Calculated properties

r2SCAN run on GeNiV (Pnma, no. 62) finished: MFA critical temperature Tc = 754 K, paramagnetic Curie temperature θp = -969 K, bandwidth of spin-wave excitations = 221 meV, slowest magnon speed = 58 km/s
r2SCAN+U, an upper bound run on LN-type zinc metatitanate finished: stabilisation energy of the polar phase relative to the non-polar reference = 28.5 meV atom⁻¹, barrier height ΔE for switching the polarization from +P to −P = 28.5 meV atom⁻¹
r2SCAN run on F8Na2Zn3 (C2/m, no. 12) finished: electric field gradient (EFG) Vzz at sodium nuclei = -0.41 ×10²¹ V/m², ηQ(Na) = 0.04, magnitude of CQ(Na) = 1.04 MHz, highest Na NQR frequency = 0.519 MHz
r2SCAN run on N2ScZr (P4/mmm, no. 123), (001) surface plane finished: surface energy per unit area = 1.50 J m-2
r2SCAN run on RbSi6C6H12I (P21/m, no. 11) finished: enthalpy of formation = -0.27 eV atom⁻¹
r2SCAN+rVV10 run on CsAuI2 (C2/m) finished: magnitude of CQ(I) = 862 MHz, highest I NQR frequency = 258 MHz
r2SCAN run on Ag2LuO4Sc (P-3m1, no. 164) finished: electron effective mass m* = 0.58 m₀
r2SCAN+U shifted to the HSE06 gap run on Ba5Co5O14 (C2, no. 5) finished: n(0) = 2.30, high-frequency dielectric constant = 5.29, RI at 589 nm = 2.51, zero-frequency electronic birefringence Δn(0) = 0.137, Δn at 589 nm = 0.134, threshold energy for direct absorption of 1 per micrometer = 2.62 eV